Calculated properties

Q: What does r²SCAN give for cesium lead gallium fluoride (Cs2PbGa3F12) (space group #166)?
A: The minimum Ga–F interatomic distance is 1.88 angstrom, the minimum Pb–F interatomic distance is 2.56 angstrom and the minimum Cs–F interatomic distance is 2.99 angstrom.